formula, space group, method, cell volume [Å³], number of atoms in the cell
CaH2, Fm-3m, r2SCAN, 158.6, 12